First-principles data

formula; symmetry; functional; result
InGaSeTe; P3m1; LDA; "unit cell volume 224.7 Å³; number of formula units Z 2"
Sn2VS4Te2; Cm; r2SCAN+D3(BJ); "cell volume V (Z = 2) 445.4 Å³; volume per atom 24.75 Å³"
USi (uranium monosilicide); Cmcm; r2SCAN; "cell volume V 158.2 Å³; number of atoms in the cell 8"
Ba2HfZrS6; P-3m1; PBEsol; "unit cell volume 243.6 Å³; number of formula units Z 1"